At the r2SCAN level, Zr₃Mn₂Al [P4/mmm, no. 123] shows a largest sphere-integrated spin magnetic moment of 3.68 μB.